Simulation summary

r²SCAN predicts that LiPa2TaO8 (space group C2221) has a ρ_calc of 7.82 g cm⁻³ and an atomisation energy per atom of 7.17 eV/atom.